Simulation summary

Fe3Ni2 in Pmna; r2SCAN + spin-orbit coupling; magneto-crystalline anisotropy energy density K_MCA 0.29 MJ/m³; magnetic anisotropy ΔE 0.021 meV per magnetic atom; magnetic anisotropy field HK 0.37 T; κ (magnetic hardness) 0.30; theoretical (BH)_max 475 kJ/m³; μ₀M_spin 1.99 T [experiment: Fe0.6Ni0.4 (alloy, L1_0, P4/mmm): saturation magnetisation 1.847 T (film); Ni0.4Fe0.6 (alloy, Fm-3m): magnetic anisotropy constant 0.001 MJ/m³ (single crystal, 298 K, nominal composition)]